Calculated properties

Compound & Symmetry & Theory & Number of electrons in occupied 3p states per Al atom & Centroid of the occupied Al 3p PDOS (E_F = 0) [eV] \\
\hline
cubic WCrFeAl & F-43m, no. 216 & r2SCAN & 2.5 & -3.68 \\